Calculated properties

DFT-r2SCAN predicts that Y$_2$MgSi$_2$ (P4/mbm) has an Y 4d electron count per atom (filled states) of 2.3, an occupied Y 4d band center relative to the Fermi level of -2.07 eV, a Si 3p electron count per atom (filled states) of 3.3 and an occupied Si 3p band center relative to the Fermi level of -2.64 eV. DFT-r2SCAN predicts that ZrCu4Al8 (I4/mmm) has a shortest Cu–Al distance of 2.52 Å and a shortest Zr–Al distance of 2.98 Å. DFT-r2SCAN gives Cr$_6$GaSi (Pm$\bar{3}$) a 400–700 nm absorption cross section per volume of a sphere in water in the small-particle limit of 9.4 μm²/μm³ and a 700–1350 nm absorption cross section per volume of a sphere in water in the small-particle limit of 3.4 μm²/μm³. PET-OMat-S (machine-learned potential) predicts that ZrNi2Cu3 (P6/mmm) has an elastic tensor component C$_{44}$ of 56.37 GPa, a Poisson's ratio (Hill) of 0.316, a polycrystalline longitudinal sound velocity of 5.305 km/s, a transverse sound velocity v$_t$ of the polycrystalline aggregate of 2.751 km/s and a θ$_D$ from elastic constants of 385.8 K. r2SCAN+U gives Bi$_2$MnSbO$_8$ (Cmmm) an average QTAIM atomic volume of Bi of 14.6 Å^3, an average QTAIM atomic volume of Mn of 9.1 Å^3, an average QTAIM atomic volume of Sb of 9.4 Å^3 and an average QTAIM atomic volume of O of 13.7 Å^3. DFT-r2SCAN predicts that VCrB$_3$ (Cmcm) has a maximum integrated spin magnetization within an atomic sphere of 1.67 μ_B. DFT-HSE06 gives Zn2CsBr5 (P21/m, #11) a calculated VBM–CBM gap of 4.5 eV. r2SCAN+rVV10 shifted to the HSE06 gap predicts that C$_{15}$H$_{11}$N$_3$O$_6$ (P$\bar{1}$) has a photon energy at which the direct absorption coefficient reaches 1 μm⁻¹ of 3.75 eV, a calculated absorption edge offset above E$_g$ of 0.03 eV, a photon energy at which the direct absorption coefficient reaches 10 μm⁻¹ of 4.44 eV, an α at 589 nm (direct transitions only) of 0.00 per μm and a photovoltaic efficiency limit of a 0.5 μm film from direct optical transitions of 0.3 %. DFT-r2SCAN gives La$_7$Rh$_5$ (C2/m) a single-crystal elastic constant C46 of 0.9 GPa. the study of adsorption in the RPA (on RPBE's orbitals and r2SCAN's structures) predicts that the MgGaF$_5$(010) surface (C222$_1$) (sites: 1) has an E$_{ads}$^RPA(H$_2$O) of -1.52 eV. HSE06+SOC gives holes in SrSe2 (I4/mcm) a maximum S²σ/τ at 300 K of 4.1 ×10¹⁰ W/(m K² s), a maximum S²σ/τ at 600 K of 12 ×10¹⁰ W/(m K² s) and a maximum S²σ/τ at 900 K of 23 ×10¹⁰ W/(m K² s). AFQMC gives Ba$_2$InPO$_6$ (Fm$\bar{3}$m) a cohesive energy E$_c$ of 5.110 eV atom⁻¹. DFT-r2SCAN gives cadmium chlorapatite (Cd$_5$(PO$_4$)$_3$Cl) an electron density-of-states effective mass of 0.36 m_0, an effective DOS N$_c$ (T = 300 K) of 5.5e+18 cm⁻³, an energy separation to the next conduction band of 2.13 eV, an effective hole mass of 1.5 m_0, a density-of-states mass m$_d$* for holes of 6.0 m_0 and an effective density of states in the valence band at 300 K of 3.6e+20 cm⁻³. DFT-r2SCAN predicts that Na$_2$MoTe$_4$O$_{12}$ (C2/c) has a zz component of the Na electric-field-gradient tensor in its principal axis system of 1.01 ×10²¹ V/m², a Na quadrupolar asymmetry parameter η$_Q$ of 0.67, a modulus of the sodium nuclear quadrupole coupling e²Qq/h of 2.54 MHz, a maximum sodium nuclear quadrupole resonance (NQR) frequency of 1.36 MHz, a zz component of the Mo electric-field-gradient tensor in its principal axis system of -4.34 ×10²¹ V/m² and a Mo quadrupolar asymmetry parameter η$_Q$ of 0.64. DFT-HSE06 gives beta-RbNdMo$_2$O$_8$ (remark: 4f levels left out) a calculated VBM–CBM gap of 5.1 eV. DFT-HSE06 gives SrScH5 (C2/c) a calculated VBM–CBM gap of 2.6 eV. r2SCAN+rVV10 predicts that a-Zr$_{0.34}$La$_{0.31}$Mg$_{0.24}$Hf$_{0.11}$O$_{1.33}$N$_{0.18}$ (remark: a learned potential made the glass; this method failed its lab check; its conductivities tend to be low) has an AF thermal conductivity at 300 K of 0.817 W/(m·K) and a thermal diffusivity at 300 K of 0.351 mm²/s. DFT-r2SCAN gives InGa$_5$As$_3$Sb$_3$ (P3m1) (+0.8% biaxial strain in the (0001) plane) a frequency of the lowest Γ-point optical mode (negative values denote imaginary frequencies) of 32.10 cm-1. DFT-r2SCAN predicts that Se substituting for S (site 4 of 4) in RbIn5S8 (C2/m) (1 in 16) has a ΔE$_{sub}$ of 0.2 eV. DFT-r2SCAN predicts that Ca5Ge2N6 (C2/c) has a zz component of the Ge electric-field-gradient tensor in its principal axis system of 7.56 ×10²¹ V/m², a Ge quadrupolar asymmetry parameter η$_Q$ of 0.95, a modulus of the germanium nuclear quadrupole coupling e²Qq/h of 35.8 MHz and a maximum germanium nuclear quadrupole resonance (NQR) frequency of 5.51 MHz. r2SCAN+rVV10 with HSE06 band edges gives a $\mathrm{In_{Sc}}$ center in Sc$_3$In$_3$ZrSe$_8$ (R$\bar{3}$m) (in the growth that favours it most) a formation energy (charge 0, Fermi level at VBM) of 0.68 eV, a formation energy (charge -1, Fermi level at VBM) of 0.68 eV and a formation energy (charge -2, Fermi level at VBM) of 0.88 eV. r2SCAN+rVV10 predicts that MnPt7Si2 (I4/mmm) (remark: not the ground state) has a density of states within about 0.2 eV of the Fermi energy of 0.407 states/eV per atom, a near-E$_F$ spin polarization of -6.02 % and a largest local spin magnetic moment μ$_{spin}$ of 4.237 μ_B. DFT-r2SCAN gives ScZnGe (P6$_3$/mmc) a bulk modulus B of 89 GPa. r2SCAN+U gives Ni7UO2(BO4)2(BO3)2 (Pnnm) an electron effective mass of 38.00 m_0.